Within r²SCAN with HSE06's shift, amorphous Ge40Si13Te36Se11 (remark: a learned potential made the glass) is found to have a refractive index at 1550 nm of 4.079. Within HLE16, Cs2K2HgSb2 [R-3m] is found to have a hole mass (harmonic mean over directions) of 1.850 m_e. Sr2AuGaN [P21/m] was studied in r2SCAN, where its unscreened plasma energy of free electrons equals 2.83 eV, its least unscreened plasma energy over polarisations equals 1.74 eV, its lowest plasmon equals 10.23 eV, its sunlight absorbed by an opaque piece equals 57 %, its daylight through a 10 nm film equals 66 % and its width of hyperbolic range equals 0.64 eV. Within GW (G₀W₀@r²SCAN), Sr3CoInO6 [R-3c] is found to have a calculated band gap of 3.45 eV.